Computed values

Calculations on Ba2MnPtO6 (P-3m1) with r2SCAN+U yield a unit cell volume (10 atoms) of 144.7 Å³.